Calculated properties

Formula & Space group & Theory & Minimum optical mode frequency at Γ from a machine-learning force field (MLFF, imaginary modes negative) [cm-1] & Highest Γ-point phonon frequency without LO-TO splitting (machine-learning potential) [cm-1] & Minimum phonon frequency over cell-doubling q-points with a machine-learned interatomic potential (negative values denote imaginary frequencies) [cm-1] & MLIP minimum phonon frequency ω_min (negative if imaginary, otherwise 0) [cm-1] & Upper limit of the phonon spectrum predicted by an ML potential [cm-1] & Mean phonon frequency ⟨ω⟩ (MLIP) [cm-1] \\
\hline
LiPd2 & R-3m, rhombohedral & a learned potential, harmonic, on a structure that the potential relaxed and DFT didn't & 70 & 429 & 33 & 0 & 452 & 210 \\
BiZn2RhO5 & Cmcm, orthorhombic & PET-MAD, harmonic, on a structure that the potential relaxed and DFT didn't & 18 & 597 & 9 & 0 & 601 & 318 \\